DFT results

Calculations on WSe2(0001) (P6_3/mmc) deposited on K2O(111) (Fm-3m) with r²SCAN+rVV10 yield a W_sep of 0.33 J/m², a minimum interfacial distance of 3.24 angstrom and an interface dipole potential of 2.07 eV. With r²SCAN+rVV10, we obtain for Pnma CoB(001) on Fm-3m LaTe(100) a W_sep of 2.18 J/m², a minimum interfacial distance of 2.36 angstrom and a Φ(film) − Φ(substrate) of 2.14 eV. With r²SCAN+rVV10, we obtain for MgBr2(0001) (P-3m1) deposited on MgB7(001) (Imma) a W_sep of 0.218 J/m², a minimum interfacial distance of 2.97 angstrom and an interface dipole potential of -0.435 eV. Calculations on MgAl2C2(10-11) (P-3m1) deposited on BaHI(001) (P4/nmm) with r²SCAN+rVV10 yield a W_sep of 0.276 J/m², a minimum interfacial distance of 2.99 angstrom and an interface dipole potential of 0.0753 eV. Calculations on Ag(100) (Fm-3m) deposited on CaHI(001) (P4/nmm) with r²SCAN+rVV10 (remark: this method failed a lab check: work of separation) yield a W_sep of 0.399 J/m². Calculations on La(0001) (P6_3/mmc) deposited on Ca3SiO(110) (Pnma) with r²SCAN+rVV10 (remark: this method failed a lab check: work of separation) yield a W_sep of 1.25 J/m². Calculations on ZrSiO4(110) (I4_1/amd) deposited on FeF2(101) (P4_2/mnm) with r²SCAN+rVV10 yield a W_sep of 1.34 J/m², a minimum interfacial distance of 1.94 angstrom and an interface dipole potential of 1.01 eV. With r²SCAN+rVV10, we obtain for InGa3N4(010) (Cm) [wurtzite (11-20)] deposited on CdP2(100) (Pna2_1) a W_sep of 1.12 J/m², a minimum interfacial distance of 2.26 angstrom and an interface dipole potential of 0.403 eV. With r²SCAN+rVV10, we obtain for YF3(010) (Pnma) deposited on SiC2N4(100) (Pn-3m) a W_sep of 0.781 J/m², a minimum interfacial distance of 1.65 angstrom and an interface dipole potential of -1.72 eV. Calculations on Ba2PCl(0001) (R-3m) deposited on CuAlS2(103) (I-42d) with r²SCAN+rVV10 yield a W_sep of 0.889 J/m², a minimum interfacial distance of 2.20 angstrom and an interface dipole potential of -1.25 eV. With r²SCAN+rVV10, we obtain for Bi2O2Se(101) (I4/mmm) deposited on Gd3BiO3(001) (C2/m) a W_sep of 1.97 J/m², a minimum interfacial distance of 2.25 angstrom and an interface dipole potential of 0.593 eV. With r²SCAN+rVV10, we obtain for LaPt2(111) (Fd-3m) deposited on Sb2Te(0001) (P-3m1) a W_sep of 1.94 J/m², a minimum interfacial distance of 2.63 angstrom and a Φ(film) − Φ(substrate) of -2.01 eV. With r²SCAN+rVV10, we obtain for GaN(10-10) (P6_3mc) deposited on MgSb2O6(001) (P4_2/mnm) a W_sep of 2.15 J/m², a minimum interfacial distance of 1.83 angstrom and an interface dipole potential of -0.787 eV. With r²SCAN+rVV10, we obtain for Fd-3m Ge(100) on R-3m Sr3V2O8(0001) a W_sep of 0.61 J/m², a minimum interfacial distance of 1.94 angstrom and an interface dipole potential of 3.06 eV. Calculations on P63/mmc Zr(0001) on Fddd TiSi2(010) with r²SCAN+rVV10 yield a W_sep of 3.53 J/m², a minimum interfacial distance of 2.62 angstrom and a Φ(film) − Φ(substrate) of 0.02 eV. Calculations on InP(111)B (F-43m) deposited on RuGa2(001) (Fddd) with r²SCAN+rVV10 yield a W_sep of 1.85 J/m², a minimum interfacial distance of 2.41 angstrom and an interface dipole potential of 1.35 eV. With r²SCAN+rVV10, we obtain for TaB2(10-12) (P6/mmm) deposited on Ag2ZnSiS4(010) (Pc) (remark: this method failed a lab check: work of separation) a W_sep of 1.87 J/m². Calculations on LaSe(100) (Fm-3m) deposited on BPO4(100) (I-4) with r²SCAN+rVV10 (remark: this method failed a lab check: work of separation) yield a W_sep of 0.758 J/m². With r²SCAN+rVV10, we obtain for Ru5Si3(010) (Pbam) deposited on Ta2GaC(0001) (P6_3/mmc) a W_sep of 5.35 J/m², a minimum interfacial distance of 2.48 angstrom and a Φ(film) − Φ(substrate) of -0.40 eV. Calculations on Ti2AlN(10-10) (P6_3/mmc) deposited on TiAl(110) (P4/mmm) with r²SCAN+rVV10 yield a W_sep of 2.07 J/m², a minimum interfacial distance of 2.26 angstrom and a Φ(film) − Φ(substrate) of -0.15 eV. With r²SCAN+rVV10, we obtain for K(100) (Im-3m) deposited on BeSiN2(010) (Pna2_1) (remark: this method failed a lab check: work of separation) a W_sep of 0.68 J/m². Calculations on FeNi3(100) (Pm-3m) deposited on Cu(100) (Fm-3m), coincidence cell 2 with r²SCAN+rVV10 yield a W_sep of 4.79 J/m², a minimum interfacial distance of 2.49 angstrom and a Φ(film) − Φ(substrate) of 0.128 eV. Calculations on NiAl(110) on N-ended Ta2N(−12−11) (ε-Fe2N structure) with r²SCAN+rVV10 yield a W_sep of 3.11 J/m², a W_adh (upper limit 2 × metal surface energy) of 3.11 J/m², an angle of contact of 56.1 ° and a separation between the metal and substrate slabs of 1.31 angstrom. With r²SCAN+rVV10, we obtain for I4/mmm PbF4(001) on Pm-3m BaSnO3(100) a W_sep of 1.12 J/m² and a minimum interfacial distance of 2.03 angstrom.